First-principles data

LaMnSbO6 (P312) | HISS | computed band gap: 4.87 eV
triclinic C₁₁H₁₉Cl₂NO₃RuS₂ (P1̄) | HSE06 | computed band gap: 2.19 eV
trigonal YPbTlBr₆ (P3̄1c) | HSE06 | computed band gap: 4.32 eV
trigonal W₂MoS₄Se₂ (P3̄m1) | vdW-DF-cx | computed band gap: 0.00 eV
monoclinic C₁₃H₁₄FNO₇S (P2₁) | HSE06 | computed band gap: 4.36 eV
MoRu12 (Im-3) | HSE06 | computed band gap: 0.00 eV
tetragonal ordered In₀.₂₅Ga₀.₂₅Al₀.₅N (P4̄2m), under an applied pressure of 2.5 GPa | SOGGA11-X | computed band gap: 5.16 eV
orthorhombic Ga₂Na₂SiS₆ (Fdd2) | r²SCAN | computed band gap: 3.40 eV; vs experiment: band gap 3.93 eV (orthorhombic)
tetragonal GaAg₂BaGe (P4/nmm) | r²SCAN | computed band gap: 0.00 eV
orthorhombic Cu₂SiO₃ (Imm2) | HSE06 | computed band gap: 2.40 eV
orthorhombic Cr₄V₂Ta₃ (Imma) | GGA-PBEsol | computed band gap: 0.00 eV
trigonal Sn₂Mg₅Se₃I₈ (P3̄m1) | G0W0 with spin-orbit coupling | computed band gap: 1.37 eV
monoclinic BaGeS₂ (P2₁/c) | r²SCAN+rVV10 | computed band gap: 2.17 eV
orthorhombic BiIrTe (Pca2₁) | r²SCAN0 | computed band gap: 1.54 eV
tetragonal Pd₉HfSi₂ (P4/mmm) | SCAN | computed band gap: 0.00 eV
monoclinic CH₇P₇S₄ (Pc) | HSE06+D3(BJ) | computed band gap: 1.62 eV